DFT results

Sn₂CuCoHf₂ (No. 122) | r2SCAN | heat of formation: -0.45 eV atom⁻¹
Ce4MoO10 (R-3m) | r2SCAN+U | T_Curie: 18 K | mean-field ordering temperature: 38 K | θCW: 38 K | magnon energy bandwidth: 15 meV
RuCoMn₂ (No. 123) | r2SCAN | CIE L*: 79 | redness (a*): -1 | yellowness (b*): 0.00 | chroma C*: 1
Ni₈Y₂SiGe (No. 71) | PBEsol | electronic density of states near the Fermi level (within about 0.4 eV): 0.647 states/eV per atom
OsNaKO₄ (No. 82) | r2SCAN | cohesive energy with SOC: 4.47 eV atom⁻¹
WTa₄C₂N₃ (No. 156) | BEEF-vdW | electronic density of states near the Fermi level (within about 0.4 eV): 0.294 states/eV per atom
CaCoC₂O₆ (No. 148) | HSE06 | largest sphere-integrated Co moment magnitude: 2.66 μ_B
Na₃TeF (No. 221) | WC | frequency of the lowest Γ-point optical mode (negative values denote imaginary frequencies): 102.2 cm^-1
Zr8ON2 (C2/m) | r2SCAN | orbital-resolved DOS at EF for Zr 4d (eV⁻¹ per Zr atom): 0.69 | orbital-resolved DOS at EF for O 2p (eV⁻¹ per O atom): 0.046 | orbital-resolved DOS at EF for N 2p (eV⁻¹ per N atom): 0.047
Zn₂Pt₂CaSr (No. 164) | r2SCAN | C11: 133 GPa | C12: 83.1 GPa | C13: 48.1 GPa | C33: 63.1 GPa | C44: 30.9 GPa | C14: -0.1 GPa
cristobalite-like germanium diselenide (No. 122), self-trapped hole (STH) | r2SCAN+rVV10 (remark: no self-trapped carrier was found) | self-trapping energy: 0.00 eV
PtSbTe (No. 198) | optB86b-vdW | calculated energy gap: 0.00 eV
NaBa2Cu3S5 (C2/m) | r2SCAN+D4 | calculated energy gap: 0.59 eV
Ti₂Sm₂O₅S₂ (No. 139), S-on-O antisite defect, position 2a, x/a = 0, y/b = 0, z/c = 0 | r2SCAN with HSE06 band edges (remark: 4f levels left out) | ε(1+/0) − Ev: 0.07 eV | Ec − ε(1+/0): 1.91 eV
CoMgB₄ (No. 55) | r2SCAN | ρλ along the worst axis: 68.7 ×10⁻¹⁶ Ω m²
scandium zirconate (Sc₄Zr₃O₁₂) (No. 1) | r2SCAN | powder d_eff: 0.31 pm/V | largest second-harmonic generation d coefficient for all-parallel polarisations: 0.45 pm/V | Miller coefficient: 0.007 pm/V